Sc4BiTe4 (scandium bismuth telluride) (C2/m, #12) by HSE06 → density of states within about 0.2 eV of the Fermi level 0.285 states/eV per atom
LaAlSi2 (lanthanum aluminum silicide) (P-3m1, #164) by HSE06 → density of states within about 0.2 eV of the Fermi level 0.255 states/eV per atom
Cu2NiSn (P4/mmm), -4.5% uniaxial strain along [110] by LDA → density of states within about 0.2 eV of the Fermi level 0.409 states/eV per atom, mean Fermi velocity 7.449 10⁵ m/s
Ca-Zr-Ir compound CaZrIr2 (P4/mmm, #123), -1.5% biaxial strain in the (001) plane by SOGGA (remark: doubtful) → density of states within about 0.2 eV of the Fermi level 0.347 states/eV per atom, mean Fermi velocity 6.527 10⁵ m/s
BaLaSn2O6 (Fm-3m), on the lattice of BaLaAl2O6 by LDA (remark: doubtful: the average over energy may be far from the value at the Fermi level itself, and can even change the other way) → density of states within about 0.2 eV of the Fermi level 0.416 states/eV per atom
In2H2IBr3 (P3m1, #156), on the lattice of Sc2H2IBr3 by r2SCAN+D3(BJ) → density of states within about 0.2 eV of the Fermi level 0.154 states/eV per atom
Mg-Y-Ag-Zn compound Mg3Y3AgZn2 (P-62m, #189), (10-10) surface plane, 6.5 Å film by OFR2 → density of states within about 0.2 eV of the Fermi level 1.134 states/eV per atom
KHgH3 (potassium mercury hydride) (Pm-3m, #221) by PBEsol → density of states within about 0.2 eV of the Fermi level 0.116 states/eV per atom, shear modulus (Hill average) 21.43 GPa, Young's modulus (Hill average) 55.90 GPa, elastic constant C11 67.28 GPa, elastic constant C12 37.88 GPa, elastic constant C44 27.58 GPa
Mg6LaSc (P4/mmm) by LDA → density of states within about 0.2 eV of the Fermi level 0.587 states/eV per atom
MnCu5As (manganese copper arsenide) (P4/mmm, #123), at 5 GPa by PBEsol → density of states within about 0.2 eV of the Fermi level 0.553 states/eV per atom, spin polarisation near the Fermi level -28.59 %, largest spin moment on one atom 3.516 μB
Mg-Ta-In compound Mg2TaIn (P4/mmm, #123), on the lattice of Mg2HfIn by HSE06 → density of states within about 0.2 eV of the Fermi level 0.295 states/eV per atom, mean Fermi velocity 5.722 10⁵ m/s
Hf-Sn compound HfSn2 (Cmcm, #63), +1.5% shear strain between [001] and [010] by PBEsol → density of states within about 0.2 eV of the Fermi level 0.366 states/eV per atom, energy relative to the unstrained cell 0.755 meV/atom, shear stress 0.714 GPa
Zr-Mo-Rh compound Zr2MoRh (P4/mmm, #123) by PBEsol → density of states within about 0.2 eV of the Fermi level 0.864 states/eV per atom, mean Fermi velocity 3.295 10⁵ m/s, shear modulus (Hill average) 50.02 GPa, Young's modulus (Hill average) 136.8 GPa, elastic constant C11 228.3 GPa, elastic constant C12 176.6 GPa
Ni-Sn compound NiSn (P63/mmc, #194) by HSE06 → density of states within about 0.2 eV of the Fermi level 0.378 states/eV per atom, mean Fermi velocity 9.615 10⁵ m/s
Sc-Ni-Zn compound Sc3NiZn2 (P-3m1, #164), at 6 GPa by r2SCAN → density of states within about 0.2 eV of the Fermi level 0.619 states/eV per atom
Mo2Zn2C (molybdenum zinc carbide) (P63/mmc, #194) by r2SCAN → density of states within about 0.2 eV of the Fermi level 0.733 states/eV per atom
tungsten diboride (WB2) (Pmmn, #59) by WC → density of states within about 0.2 eV of the Fermi level 0.153 states/eV per atom
InAlPBi (Pmc21, #26) by LDA → density of states within about 0.2 eV of the Fermi level 0.035 states/eV per atom
SnAsSe3, sheet, two layers, parallel, Se over a deeper Se by r2SCAN → density of states within about 0.2 eV of the Fermi level 0.496 states/eV per atom
Ni-Ti-Cu-Al compound Ni2Ti3Cu3Al2 (Pm, #6) by LDA → density of states within about 0.2 eV of the Fermi level 1.041 states/eV per atom, largest spin moment on one atom 0.002 μB
V-Ta-Mo compound VTa2Mo (P4/mmm, #123) by N12 → density of states within about 0.2 eV of the Fermi level 1.244 states/eV per atom, mean Fermi velocity 4.468 10⁵ m/s, elastic constant C11 346.7 GPa, elastic constant C12 155.9 GPa, elastic constant C13 149.1 GPa, elastic constant C33 351.6 GPa
Pd-Li-Cd compound Pd2LiCd5 (Cmmm, #65) by r2SCAN → density of states within about 0.2 eV of the Fermi level 0.317 states/eV per atom
Hf-Nb compound HfNb4 (R-3m, #166) by PBEsol → density of states within about 0.2 eV of the Fermi level 1.429 states/eV per atom, shear modulus (Hill average) 42.29 GPa, Young's modulus (Hill average) 116.8 GPa, elastic constant C11 215.9 GPa, elastic constant C12 135.8 GPa, elastic constant C13 133.8 GPa
HfWCSi (R3m, #160) by r2SCAN → density of states within about 0.2 eV of the Fermi level 0.249 states/eV per atom, mean Fermi velocity 3.683 10⁵ m/s
Pd-Cu-In compound Pd2CuIn (P4/mmm, #123), +2% biaxial strain in the (110) plane by r2SCAN → density of states within about 0.2 eV of the Fermi level 0.220 states/eV per atom, mean Fermi velocity 5.957 10⁵ m/s, energy relative to the unstrained cell 9.025 meV/atom, mean in-plane stress, positive in tension 4.653 GPa
Ti5Co4Pt (P4/mmm) by r2SCAN → density of states within about 0.2 eV of the Fermi level 0.704 states/eV per atom, spin polarisation near the Fermi level 53.61 %, largest spin moment on one atom 1.197 μB
Ca2Rh3Sb (calcium rhodium antimonide) (R-3m, #166) by BLYP → density of states within about 0.2 eV of the Fermi level 0.619 states/eV per atom
Sc2Pd2Ge (scandium palladium germanide) (C2/c, #15), (1 0 0) surface plane, 8.5 Å film by HSE06 → density of states within about 0.2 eV of the Fermi level 0.454 states/eV per atom
K3O4Cl (I4/mmm, #139) by PBEsol → density of states within about 0.2 eV of the Fermi level 1.452 states/eV per atom, shear modulus (Hill average) 9.20 GPa, Young's modulus (Hill average) 24.25 GPa, elastic constant C11 35.06 GPa, elastic constant C12 21.98 GPa, elastic constant C13 6.68 GPa
Cr-Co-Pt compound CrCoPt2 (I4/mmm, #139), (1 0 0) surface plane, 3.7 Å film by LDA (remark: not the ground state) → density of states within about 0.2 eV of the Fermi level 2.095 states/eV per atom, spin polarisation near the Fermi level -6.82 %, largest spin moment on one atom 3.667 μB
IrBr2I2 (Cmmm, #65) by TASK → density of states within about 0.2 eV of the Fermi level 0.920 states/eV per atom
Nb-Co-Al compound NbCo3Al2 (P4/mmm, #123) by PBEsol → density of states within about 0.2 eV of the Fermi level 0.528 states/eV per atom